With r2SCAN+rVV10, we obtain for C₁₅H₁₉NO₄S in P2₁ a CBM effective mass of 10.00 m0.
With r2SCAN+rVV10, we obtain for K2Sn2S3 in I213 a CBM effective mass of 0.47 m0.